Simulation summary

Calculations on recoil-free γ-ray resonance absorption by iron-57 in lanthanum iron phosphide LaFe$_4$P$_{12}$ (#204) with r2SCAN meta-GGA yield a Fe isomer shift relative to α-Fe of 0.03 mm/s, a quadrupole splitting (QS) at the Fe site of 0.35 mm/s, a main component V$_{zz}$ of the EFG tensor at Fe of 2.13 ×10²¹ V/m² and a Fe quadrupolar asymmetry parameter η$_Q$ of 0.00.
With r2SCAN meta-GGA, we obtain for recoil-free γ-ray resonance absorption by iron-57 in gadolinium iron cobalt silicide Gd$_2$FeCoSi$_2$ (#115) a Fe isomer shift relative to α-Fe of 0.07 mm/s, a quadrupole splitting (QS) at the Fe site of -0.03 mm/s, a main component V$_{zz}$ of the EFG tensor at Fe of -0.166 ×10²¹ V/m², a Fe quadrupolar asymmetry parameter η$_Q$ of 0.00 and a local spin moment inside the Fe sphere of 1.51 μ_B.
Calculations on recoil-free γ-ray resonance absorption by iron-57 in hafnium iron ruthenium silicide HfFeRuSi (#216) with r2SCAN meta-GGA yield a Fe isomer shift relative to α-Fe of 0.38 mm/s and a quadrupole splitting (QS) at the Fe site of 0.00 mm/s.
Calculations on the 57Fe Mössbauer spectrum of C19H19FeN (P21) with r2SCAN+rVV10 yield a Fe isomer shift relative to α-Fe of 0.40 mm/s, a quadrupole splitting (QS) at the Fe site of 1.85 mm/s, a main component V$_{zz}$ of the EFG tensor at Fe of 11.1 ×10²¹ V/m² and a Fe quadrupolar asymmetry parameter η$_Q$ of 0.10.
With r2SCAN meta-GGA, we obtain for recoil-free γ-ray resonance absorption by iron-57 in Al$_2$Fe$_2$HfRh$_2$Ti (#115) a Fe isomer shift relative to α-Fe of 0.24 mm/s, a quadrupole splitting (QS) at the Fe site of -0.05 mm/s, a main component V$_{zz}$ of the EFG tensor at Fe of -0.29 ×10²¹ V/m² and a Fe quadrupolar asymmetry parameter η$_Q$ of 0.77.